Simulation summary

[PBEsol] Au7CdInGa2 (C2): cell volume V (Z = 2) = 410.6 Å³, volume per atom = 18.66 Å³
[r2SCAN+D3(BJ)] Ba3SiO5 (P-43m): unit cell volume (Z = 1) = 163.6 Å³
[r2SCAN] Ti3GaC (Cmcm): volume of the unit cell = 281.0 Å³, number of atoms in the cell = 20
[r2SCAN] Ca2Rh5B4 (Fmmm): volume of the conventional unit cell (Z = 4) = 598.8 Å³
[r2SCAN] Mg2Rh6C (Fm-3m): unit cell volume (Z = 4) = 485.6 Å³, volume per atom = 13.49 Å³
[PBE] scheelite LuVO4: unit-cell volume = 279.8 Å³, number of atoms in the cell = 24
[PET-OMat-S (machine-learned potential)] MoSi2-type Cr2Al: volume of the unit cell (Z = 2) = 77.10 Å³, volume per atom = 12.85 Å³
[r2SCAN] TiCoRh2 (P4/mmm): conventional cell volume (4 atoms) = 54.12 Å³, volume per atom = 13.53 Å³
[r2SCAN+rVV10] Cs2Ti2O5 (C2/m): conventional cell volume (18 atoms) = 317.0 Å³, volume per atom = 17.61 Å³
[MACE-MPA-0+D3(BJ) (machine-learned potential)] tetragonal GeO2: unit-cell volume (6 atoms) = 57.38 Å³
[r2SCAN+U] LiSr2UO4N (Cmme): conventional cell volume (Z = 4) = 546.8 Å³
[LDA] ScPt6In (P4/mmm): unit cell volume = 123.4 Å³, number of atoms in the cell = 8, volume per atom = 15.43 Å³